First-principles data

Formula & Symmetry & Functional & Remark & ΔH_mix relative to NaF (Fm-3m) and NaBr (Fm-3m) [meV per atom] \\
\hline
Na2BrF & #123 & DFT-r2SCAN & doubtful: the cell and its end members may not have kept one structure & 231.1 \\